First-principles data

Formula; Space group; Method; Remark; Result
cubic Zr3As4; I-43d; mBEEF; -; "unit-cell volume 532.0 Å³; number of formula units Z 4; volume per atom 19.00 Å³"
orthorhombic SrCaSi; Pnma; r²SCAN; -; unit cell volume (12 atoms) 362.9 Å³
tetragonal Hf2MoPd; P4/mmm; r²SCAN; -; conventional cell volume (4 atoms) 72.27 Å³
trigonal Au4Ge4BiSb3; P3m1; HSE; -; "unit cell volume (Z = 1) 266.9 Å³; volume per atom 22.24 Å³"
triclinic Mg3RuO5; P-1; r²SCAN; -; unit cell volume (36 atoms) 377.3 Å³
SnAs4Se7; P-3m1; rev-vdW-DF2; -; cell volume (Z = 1) 283.1 Å³
trigonal In5Ga3Te8; P3m1; rev-vdW-DF2; -; "conventional cell volume 542.6 Å³; number of formula units Z 1"
cubic V3Fe2N; P4_132; r²SCAN; -; "cell volume V 268.1 Å³; number of formula units Z 4"
tetragonal BaAgAu2Ga; I-4m2; GGA-PBEsol; -; "unit-cell volume (Z = 2) 230.6 Å³; volume per atom 23.06 Å³"
trigonal Hf2N2S; P-3m1; r²SCAN; -; unit cell volume (5 atoms) 70.60 Å³
orthorhombic Zr2CN; Pmmn; LDA; -; unit cell volume (8 atoms) 96.86 Å³
CsCl-type LiAg; -; r²SCAN; -; "volume of the unit cell 31.09 Å³; number of atoms in the cell 2"
InGa2PAs2; Cm; r²SCAN; -; "unit cell volume 283.5 Å³; number of atoms in the cell 12"
rhombohedral SrCuZn2; R3m; r²SCAN; -; "unit cell volume (hexagonal axes) 259.6 Å³; number of formula units Z 3; volume per atom 21.63 Å³"
rhombohedral Ti2Al3Ru3; R-3m; BEEF-vdW; -; volume of the conventional unit cell (hexagonal axes, 48 atoms) 718.5 Å³
monoclinic K3SmAs2S8; C2/c; optB88-vdW; -; "cell volume (Z = 4) 1527 Å³; volume per atom 27.26 Å³"
monoclinic GaSi2GeC3N; Pm; HSE; -; "cell volume V 86.96 Å³; number of atoms in the cell 8"
NaAg3C2O6; P-3m1; MACE-MPA-0+D3(BJ) (machine-learned potential); -; "unit cell volume 162.8 Å³; number of formula units Z 1"
zinc-blende AlAs; F-43m; PW91; -; "cell volume 191.4 Å³; number of atoms in the cell 8"
cubic CdScPdNi; P-43m; r²SCAN; -; "cell volume 262.0 Å³; number of atoms in the cell 16; volume per atom 16.37 Å³"
orthorhombic FeTeMoO6; P2_12_12; r2SCAN+rVV10; not the ground state; "unit cell volume 233.3 Å³; number of atoms in the cell 18; volume per atom 12.96 Å³"
RuGa3; P42/mnm; LDA; -; "cell volume V 270.3 Å³; number of atoms in the cell 16"
211 MAX phase Cr2AlC; -; r²SCAN; -; "conventional cell volume (Z = 2) 87.13 Å³; volume per atom 10.89 Å³"
cubic perovskite CsCaF3; Pm-3m; r²SCAN; -; "unit cell volume (5 atoms) 92.15 Å³; volume per atom 18.43 Å³"